Calculations on BiSr4PO (I4mm, no. 107) with r2SCAN shifted to the HSE06 gap + spin-orbit coupling yield a refractive index n (λ → ∞) of 2.70, an optical dielectric constant of 7.28, an index of refraction n for 589 nm light of 3.12, a long-wavelength refractive-index anisotropy of 0.079, an optical birefringence at 589 nm of 0.010 and a direct absorption edge (α = 1 μm⁻¹) of 1.36 eV.

With DFT (r2SCAN), we obtain for Mg4Rh (I4/m) a small-sphere absorption in water over the 400–700 nm range of 12 μm²/μm³ and a small-sphere absorption in water over the 700–1350 nm range of 5.7 μm²/μm³.

With hybrid DFT (HSE06), we obtain for VMn5O12 (C2/m, no. 12) a computed energy gap of 2.45 eV.

With r2SCAN+rVV10, we obtain for SnLa4SbSe2 (P2/m, no. 10) a lanthanum 5d occupation number per atom of 2.0, a La 5d-band center vs. EF (occupied states) of -2.63 eV, a lanthanum 4f occupation number per atom of 0.2, a La 4f-band center vs. EF (occupied states) of -1.92 eV, a tin 5s occupation number per atom of 1.3 and a Sn 5s-band center vs. EF (occupied states) of -6.79 eV.